DFT results

- Sr3CaMg6Ga2 in R3m: PET-OMat-S (machine-learned potential) energy of formation -0.2 eV/atom
- YBi3Se6 in P21/m: r2SCAN+rVV10 energy of formation -0.9 eV/atom
- InGa₂Te₂Se in Cm, monoclinic: r2SCAN+D3(BJ) energy of formation -0.5 eV/atom
- Cd₃Zn₃SeTe₅ in P3m1, trigonal: r2SCAN+rVV10 (remark: doubtful: it includes the strain energy of another functional's geometry) energy of formation -0.5 eV/atom